formula	symmetry	theory	Sr-site Vzz [×10²¹ V/m²]	electric field gradient asymmetry η at the strontium nucleus	absolute value of the nuclear quadrupole coupling constant of strontium [MHz]	highest Sr NQR frequency [MHz]	Pd-site Vzz [×10²¹ V/m²]	electric field gradient asymmetry η at the palladium nucleus
SrCa8Pd6	R-3	DFT (r2SCAN)	5.37	0.00	39.6	6.60	2.16	0.31